First-principles data

r2SCAN predicts that AgF₅Zn in No. 2 has a gap slope with pressure of 133 meV/GPa, a calculated gap slope with log volume of -2.13 eV, a calculated least direct gap slope with log volume of -0.94 eV and a hydrostatic bulk modulus of 16.0 GPa.
r²SCAN shifted to the HSE06 gap+SOC gives Al₂O₈PbTi₂ in No. 147 a refractive index at long wavelengths of 1.85, an electronic permittivity of 3.43, a refractive index at 589 nm of 1.89, a birefringence at long wavelengths of 0.041, a birefringence at 589 nm of 0.047 and a Abbe number of 30.
r²SCAN+rVV10 gives Ag₃Bi₄La₃ in No. 220 a shear modulus of 35.9 GPa, a Young's modulus of 91.0 GPa, a Poisson ratio of 0.27, a density of 9.44 g/cm³, a hydrostatic bulk modulus of 65.6 GPa and a universal anisotropy index of 0.04.
r²SCAN+rVV10 gives K2Np3SnS8 in R3m an electron effective mass of 25.00 m_e.
HSE06 gives the (-111) surface of Cu₄NiS₇Si₂ in No. 1 (terminated by S over Cu and S, from the bulk band edges) a surface electron affinity of 5.44 eV.
LDA predicts that carbon on the nitrogen site (CN) (site 2 of 5) in AlN in No. 160 (1-in-35 replacement) (remark: doubtful: it includes the strain energy of another functional's geometry) has a substitution energy of 6.07 eV.
PBEsol predicts that RuSbTa in No. 216 has a lowest optical phonon at the zone centre (negative if imaginary) of 163.2 cm⁻¹, a mean lattice thermal conductivity at 300 K of 22.44 W/(m K) and a mean lattice thermal conductivity at 300 K with a single isotope of each element of 22.77 W/(m K).
r²SCAN+rVV10 predicts that amorphous Ge₂₀Te₇₄Se₆ (remark: a learned potential made the glass; this method failed its lab check; its conductivities tend to be low) has a Allen-Feldman thermal conductivity (600 K) of 0.124 W/(m K).
r2SCAN predicts that amorphous Fe73B15Ti12 (remark: a learned potential made the glass) has a density of 7.00 g/cm³.
r2SCAN predicts that the (0001) surface of BaZrTeO6 in P312 has a surface energy of 0.72 J/m2.
HSE06 predicts that the (111) surface of Cs₃NpO₄(OH)₂·3H₂O in No. 15 (terminated by H (out of OH) over O (out of OH), H (out of OH), CsH, H, O (out of OH) and OH, from the bulk band edges) has a surface ionization energy of 5.83 eV.
r²SCAN+rVV10 gives BaI₈Rb₃Tl₃ in No. 166 an electrons per atom (filled shells, Rb 4p) of 6.0, a band centre from the valence band top (filled shells, Rb 4p) of -9.92 eV, an electrons per atom (filled shells, Tl 6s) of 2.0, a band centre from the valence band top (filled shells, Tl 6s) of -3.62 eV, an electrons per atom (filled shells, Tl 6p) of 0.9 and an electrons per atom (filled shells, Ba 5p) of 6.0.